Simulation summary

Calculations on C18H14N4O2 (P-1) with r2SCAN+rVV10 yield a cell volume (38 atoms) of 345.8 Å³.
Calculations on hexagonal InGa<sub>3</sub>Se<sub>4</sub> (No. 186) with r2SCAN+rVV10 yield a unit cell volume of 411.2 Å³ and a number of atoms in the cell of 16.
Calculations on orthorhombic BaLaCuSi<sub>3</sub> (No. 69) with r2SCAN yield a conventional cell volume of 1118 Å³, a number of atoms in the cell of 48 and a volume per atom of 23.30 Å³.
Calculations on cubic HfIrSn (No. 216) with LAK yield a unit-cell volume (12 atoms) of 260.6 Å³.
With PET-OMat-S (machine-learned potential), we obtain for tetragonal YNi<sub>4</sub>Sn<sub>6</sub> (No. 121) a conventional cell volume (Z = 2) of 437.0 Å³.
Calculations on Ta2PtSn3 (P-3m1) with r2SCAN yield a unit cell volume (72 atoms) of 1766 Å³.
Calculations on Li2BaBi2 (I4/mmm) with r2SCAN yield a volume of the conventional unit cell of 568.2 Å³ and a number of formula units Z of 4.
Calculations on cubic Li<sub>2</sub>PtGa (No. 216) with PBE yield a unit cell volume of 225.4 Å³ and a number of formula units Z of 4.
With PBE, we obtain for tetragonal LuTaO<sub>4</sub> (lutetium tantalate) (No. 115) a unit cell volume (6 atoms) of 68.14 Å³ and a volume per atom of 11.36 Å³.
With r2SCAN, we obtain for Li2CuGaAs2 (I-42d) a conventional cell volume of 399.6 Å³ and a number of atoms in the cell of 24.
Calculations on In2Te5(II) (C2/c) with r2SCAN+D3(BJ) yield a volume of the unit cell of 2945 Å³ and a number of atoms in the cell of 84.
With PBEsol, we obtain for tetragonal MgHfN<sub>2</sub> (No. 141) a unit cell volume of 175.7 Å³ and a number of formula units Z of 4.